PBEsol gives CaLuRh4 (F-43m) a calculated band gap of 0.00 eV.
optB86b-vdW gives Pd2TeCl2 (Imm2) a calculated band gap of 0.00 eV.